Calculated properties

- LaMgTiN₃ [#70]: r2SCAN volume of the conventional unit cell (96 atoms) 1235 Å³
- Ti₆AuPd [#200]: HSE06 unit cell volume (Z = 1) 129.1 Å³
- La₂CoC [#71]: r²SCAN+rVV10 unit cell volume (8 atoms) 194.3 Å³, volume per atom 24.29 Å³
- LiBiTe₂ [#160]: PBE unit cell volume (hexagonal axes) 467.8 Å³, number of atoms in the cell 12
- Sc₂SiSe [#63]: HSE06 unit cell volume (Z = 4) 304.2 Å³
- ScInSi₂O₇ [#12]: PBE volume of the conventional unit cell 534.2 Å³, number of formula units Z 4
- ordered ZnS₀.₅Se₀.₅ [#186]: PBE unit cell volume 174.9 Å³, number of atoms in the cell 8, volume per atom 21.87 Å³
- A7 Sb: PBE unit-cell volume (hexagonal axes, 6 atoms) 189.2 Å³